Calculated properties

According to RPA+ on r²SCAN's orbitals, vanadium interstitial migration in 3C-silicon carbide (neutral charge state, unpaired electrons: 5) (remark: In r2SCAN, at the highest saddle, a mostly filled level lies 0.13 eV above the host's conduction edge, so with that method's gap the defect may not hold this charge there; If the spin changes on the way, to 3 unpaired electrons, the barrier in r2SCAN could be as low as 2.88 eV; If the spin changes on the way, to 3 unpaired electrons, the barrier in HSE06 could be as low as 2.90 eV; If the spin changes on the way, to 1 unpaired electrons, the barrier in r2SCAN in the smaller cell could be as low as 3.09 eV; this method missed its lab check) has a migration barrier (in all three dimensions) of 3.76 eV.
According to DFT-HSE06, Pt migration by the interstitial mechanism in Ga2O3 (β-phase, charge 0) (remark: this method missed its lab check) has a migration barrier (along [0 1 0]) of 0.92 eV.
At the DFT-r2SCAN level, V_Na migration in rock salt sodium hydride (1- charge state) shows a migration barrier (one hop, over the shortest distance, 3.39 Å) of 0.48 eV.
According to DFT-HSE06, Mg interstitial migration in gallium phosphide (2+ charge state) has a migration barrier (in all three dimensions) of 1.05 eV.
At the DFT-r2SCAN level, diffusion of the Mn_Au-V_Au complex in gold shows a migration barrier (in all three dimensions) of 0.66 eV, a top of the highest hop in which the guest moves of 0.66 eV, an activation energy of diffusion of 1.06 eV, a vacancy formation energy of 0.46 eV and a solute-vacancy binding energy (positive if they attract) of 0.05 eV.
At the RPA+ on r²SCAN's orbitals level, Zr interstitial migration in zinc oxide (4+ charge state) (remark: In r2SCAN another form that isn't compact lies up to 0.4 eV below the one that the barrier counts from; this method missed its lab check) shows a migration barrier (within the (0 0 1) plane) of 1.45 eV.
According to DFT-HSE06, Al migration by the vacancy mechanism in GeO2 (rutile, on Ge's site, paired with a vacancy of Ge, charge -5) (remark: The guest and the vacancy have formal charges of one sign, so they may repel, and be kept together only by the definition; this method missed its lab check) has a migration barrier (along [1 -1 0]) of 2.62 eV.
According to r²SCAN on a learned potential's paths, V_Ba migration in orthorhombic barium metaniobate (#20) (ion charge: 2, path: the easiest) has a migration barrier of 2.08 eV.
According to DFT-r2SCAN, Zr interstitial migration in hexagonal lanthana (#164) (2+ charge state, unpaired electrons: 2) has a migration barrier (within the (0 0 1) plane) of 1.97 eV and a upper bound on the migration barrier (in all three dimensions) of 2.95 eV.